crystal; symmetry; method; remark; result
Ca3Cr2O7; Cmc2_1; r²SCAN+U; -; "dE_g/dP -4.5 meV/GPa; theoretical dE_g/d ln V 0.74 eV; theoretical hydrostatic deformation potential of the lowest direct gap (dE/d ln V) 0.69 eV; log-log slope of magnetic moment versus volume 0.47; incompressibility K 165 GPa"
AgAu2Bi; P4/mmm; HSE; -; theoretical electronic band gap 0.00 eV
AgPbSeI; R3m; r²SCAN; -; volume 29.4 A^3/atom
YScIr; C2/m; r²SCAN; -; "Y 4d PDOS at EF (states/eV/Y atom) 1.19; Sc 3d PDOS at EF (states/eV/Sc atom) 0.77; Ir 5d PDOS at EF (states/eV/Ir atom) 0.22"
Fe2O(CO3)2; P2_1/c; r²SCAN+U; -; "distance to the convex hull 90 meV per atom; density 2.10 g/cc"
C10H18AgN3O6; P-1; r²SCAN+rVV10 shifted to the HSE06 gap; -; "theoretical absorption onset energy minus bandgap 0.02 eV; ideal solar cell efficiency for a 0.5 μm thick absorber with direct absorption only 19.9 %"
glassy HfO2-SiO2-La2O3 (22.2 mol% SiO2 and 5.8 mol% La2O3, balance HfO2); -; r²SCAN+rVV10; a learned potential made the glass; "κ_min (Cahill-Pohl, 300 K) 0.87 W/m-K; Cahill-Pohl minimum thermal conductivity at high temperature 0.95 W/m-K; longitudinal sound speed cL 4.64 km/s; transverse sound velocity 2.42 km/s"
La3BC3; Cmcm; r²SCAN; -; "La 5d PDOS at EF (states/eV/La atom) 0.056; La 4f PDOS at EF (states/eV/La atom) 0.003; B 2p PDOS at EF (states/eV/B atom) 0.001; C 2p PDOS at EF (states/eV/C atom) 0.036"
Cs2RaI4; C2/m; r²SCAN+rVV10; -; ΔHf -1.86 eV per atom
ScCuAg2; I-4m2; r²SCAN; -; "modulus of rigidity (G) 38.0 GPa; Young's modulus E 102 GPa; Poisson's ratio ν 0.34; density 8.05 g/cc; incompressibility K 105 GPa; universal anisotropy factor AU 1.5"
SnN2S2; C2/m; r²SCAN+rVV10; -; bulk elastic modulus 20 GPa
film of Pm-3m NiAl(110) on P-3m1 BaMg2P2(0001), lattice match 2; -; r²SCAN+rVV10 with HSE06 band edges; this method failed a lab check: a barrier's change between two metals on one substrate; "electron injection barrier 0.329 eV; hole injection barrier 1.43 eV"